DFT results

1. NbTa5W3 (Imm2): PBEsol unit-cell volume (18 atoms) 304.3 Å³, volume per atom 16.90 Å³
2. KFeTe2 (C2/c): PBE unit-cell volume 539.2 Å³, number of formula units Z 4
3. wurtzite indium monophosphide (No. 186): r²SCAN+D3(BJ) unit cell volume (4 atoms) 101.3 Å³
4. NiB4 (R-3m): r2SCAN conventional cell volume (hexagonal axes, 15 atoms) 109.0 Å³
5. Nb<sub>6</sub>Ir<sub>2</sub>B<sub>9</sub> (No. 69): r2SCAN unit-cell volume (136 atoms) 1455 Å³
6. CoPd<sub>2</sub>Al<sub>3</sub> (No. 123): PET-OMat-S (machine-learned potential) volume of the conventional unit cell (6 atoms) 81.59 Å³, volume per atom 13.60 Å³
7. NiCoAl (No. 216): MEAM (force field) cell volume 170.0 Å³, number of formula units Z 4
8. WMo<sub>2</sub>VS<sub>8</sub> (No. 6): PBE+D3(BJ) unit cell volume 205.5 Å³, number of atoms in the cell 12
9. Ir<sub>2</sub>NbAl (No. 123): r2SCAN cell volume (Z = 1) 58.56 Å³
10. R8 Si (R-3): EDIP (force field) (remark: doubtful: it relaxed to a cell whose proportions differ from the given one's by over 8%) unit cell volume (hexagonal axes, 24 atoms) 444.1 Å³
11. Pb<sub>4</sub>SnS<sub>4</sub>Se (No. 160): r2SCAN conventional cell volume (hexagonal axes) 803.3 Å³, number of atoms in the cell 30, volume per atom 26.78 Å³
12. ZrCl3 (R-3c): optB86b-vdW conventional cell volume (hexagonal axes) 655.9 Å³, number of formula units Z 6
13. Li<sub>2</sub>PdH<sub>2</sub> (No. 139): PBEsol unit cell volume 95.69 Å³, number of atoms in the cell 10
14. Mn<sub>4</sub>Cu (No. 139): r2SCAN unit-cell volume (10 atoms) 139.6 Å³, volume per atom 13.96 Å³
15. MgZnO<sub>2</sub> (No. 5): SevenNet-l3i5 (machine-learned potential) unit cell volume 295.9 Å³, number of formula units Z 6
16. MoF<sub>3</sub> (molybdenum(III) fluoride) (No. 12): r²SCAN+rVV10 volume of the conventional unit cell 183.4 Å³, number of formula units Z 4